{"formula": "In3GaSe2S2", "sg": "R3m", "case": "-1.5% uniaxial strain along [11-20]", "xc": "PET-OMat-S+D3(BJ) (machine-learned potential)", "frequency of the lowest Γ-point optical mode (negative values denote imaginary frequencies) [cm-1]": 19.65}